Computed values

* Ge1 Na2 Zn1 [Cmcm, orthorhombic]: DFT-r2SCAN (remark: only rough, in a semimetal) principal plasma energy ratio ħω_p,mid/ħω_p,max 0.74